Simulation summary

At the r2SCAN level, hexagonal AlC2InV4 (space group P-6m2, No. 187) shows an E_above_hull of 15 meV per atom, a cohesive energy Ec of 5.49 eV atom⁻¹, a DOS at EF of 0.61 per eV per atom, a γ_band of 11.52 mJ/(mol K²) and a density ρ of 6.11 g/cm³.

At the r2SCAN level, hexagonal Al2PtZr6 (space group P-62m, No. 189) shows an E_above_hull of 8 meV per atom, a cohesive energy Ec of 5.76 eV atom⁻¹, a DOS at EF of 0.97 per eV per atom, a γ_band of 20.52 mJ/(mol K²), a density ρ of 7.00 g/cm³ and a formation energy with SOC of -0.541 eV atom⁻¹.

According to r2SCAN, monoclinic Hf3Sn2Ti4 (space group C2/m, No. 12) has an E_above_hull of 66 meV per atom, a cohesive energy Ec of 5.16 eV atom⁻¹, a DOS at EF of 0.59 per eV per atom, a γ_band of 12.60 mJ/(mol K²), a density ρ of 8.99 g/cm³ and a formation energy with SOC of -0.234 eV atom⁻¹.

At the r2SCAN level, orthorhombic AgCeEuSi3 (space group Fmmm, No. 69) shows an E_above_hull of 0.0 meV per atom, a cohesive energy Ec of 4.48 eV atom⁻¹, a DOS at EF of 0.60 per eV per atom, a γ_band of 8.58 mJ/(mol K²) and a density ρ of 6.11 g/cm³.

At the r2SCAN level, trigonal Ba3CaO9Ru2 (space group P-3m1, No. 164) shows a phonon entropy at 50 K of 28 J/(mol K), a phonon entropy at 100 K of 99 J/(mol K), a phonon entropy at 200 K of 238 J/(mol K), a phonon entropy at 298 K of 351 J/(mol K), a phonon entropy at 600 K of 584 J/(mol K) and a phonon entropy at 1000 K of 766 J/(mol K).

At the r2SCAN level, HfNi4Al8 (space group I4/mmm) shows an E_above_hull of 33 meV per atom, a cohesive energy Ec of 4.71 eV atom⁻¹, a DOS at EF of 0.43 per eV per atom, a γ_band of 13.1 mJ/(mol K²), a density ρ of 5.89 g/cm³ and a formation energy with SOC of -0.576 eV atom⁻¹.

At the PET-OMat, harmonic, on a structure that the potential relaxed and DFT didn't level, orthorhombic Lu2O5V (space group Pnma, No. 62) shows an edge ratio ν_high/ν_low of the lowest-lying vibrational band gap predicted by an ML potential (1 for a gapless spectrum) of 1.02, a vibrational zero-point energy calculated with a machine learning force field of 63.5 meV per atom and a vibrational entropy at 298 K from a machine-learning potential of 167.2 J/(mol K).

According to r2SCAN, L10 iron palladium (FePd) has an E_above_hull of 3 meV per atom, a cohesive energy Ec of 4.50 eV atom⁻¹, a DOS at EF of 0.61 per eV per atom, a γ_band of 2.86 mJ/(mol K²) and a density ρ of 9.84 g/cm³.

At the r2SCAN level, monoclinic In5Ru2Zr4 (space group P2/m, No. 10) shows an E_above_hull of 23 meV per atom, a cohesive energy Ec of 4.78 eV atom⁻¹, a DOS at EF of 0.56 per eV per atom, a γ_band of 14.6 mJ/(mol K²) and a density ρ of 8.12 g/cm³.

At the r2SCAN level, tetragonal CaFr2H4 (space group I4/mmm, No. 139) shows a phonon entropy at 50 K of 49.0 J/(mol K), a phonon entropy at 100 K of 90.3 J/(mol K), a phonon entropy at 200 K of 146.3 J/(mol K), a phonon entropy at 298 K of 189.7 J/(mol K), a phonon entropy at 600 K of 287.0 J/(mol K) and a phonon entropy at 1000 K of 368.9 J/(mol K).

According to r2SCAN, tetragonal BiLaO8V2 (space group I-4m2, No. 119) has a CV at 50 K of 54 J/(mol K), a CV at 100 K of 119 J/(mol K), a CV at 200 K of 191 J/(mol K), a CV at 298 K of 229 J/(mol K), a CV at 600 K of 275 J/(mol K) and a CV at 1000 K of 289 J/(mol K).

According to a learned potential, quasi-harmonic to first order, at constant pressure, without any electrons' part, on a structure that the potential relaxed and DFT didn't, monoclinic BaMn2O9P2 (space group C2, No. 5) has a heat capacity at constant pressure at 300 K by a learned potential of 239 J/(mol K).